First-principles data

Within r²SCAN, CdTi(PO4)2 (C2/m) is found to have a principal EFG component Vzz at the Cd site of -16.3 ×10²¹ V/m², a η of the EFG at Cd of 0.51, a principal EFG component Vzz at the Ti site of -5.63 ×10²¹ V/m², a η of the EFG at Ti of 0.19, an absolute value of eQV_zz/h at the titanium nucleus of 33.6 MHz and a highest Ti NQR frequency of 7.18 MHz.

Within r²SCAN, FeNi2PtN (P4/mmm, no. 123) is found to have a Fermi-level density of states g(EF) in the presence of SOC of 0.53 per eV per atom and an E_coh with spin-orbit coupling of 4.89 eV/atom.

Within GGA-PBEsol, SrLaO4 (Cm) is found to have an E_form of -2.4 eV/atom.

Within r²SCAN, ZrTi2O6 (Pbcn) is found to have a D_calc of 4.95 g/cm3, an energy relative to competing phases of 0 meV per atom and an E_coh per atom of 7.03 eV/atom. In the lab, it shows a density of 4.77 g/cm³ (srilankite).